First-principles data

With DFT (PBEsol), we obtain for InGaAlSb3 [No. 25] a unit-cell volume of 369.1 Å³ and a number of formula units Z of 2.
With DFT (PBE), we obtain for Mg2PdAg [No. 225] a unit-cell volume (16 atoms) of 277.0 Å³.